Simulation summary

formula  space group  case  functional  remark  result
Rb2AgU3S8  Cm  -  HSE06  -  calculated least direct gap 1.11 eV
AlGaPbBr₆  R3  uniaxial strain ∥ [112̄0]: +1%, transverse dimensions constant  r2SCAN+D3(BJ)  doubtful: the result may have an error that comes from the set-up or the analysis  mean electron effective mass 1.97 m_e
BaTeS3  Pnma  holes  r2SCAN + spin-orbit coupling  -  Seebeck coefficient at 600 K (doping 1e+18 per cm³) 707 μV/K; Seebeck coefficient at 600 K (doping 1e+19 per cm³) 509 μV/K; Seebeck coefficient at 600 K (doping 1e+20 per cm³) 313 μV/K; Seebeck coefficient at 600 K (doping 1e+21 per cm³) 131 μV/K
Ta₃Ga  Cmcm  -  r2SCAN  -  reflectance (450 nm) 50 %; reflectance (550 nm) 54 %; reflectance (633 nm) 58 %; reflectance (650 nm) 59 %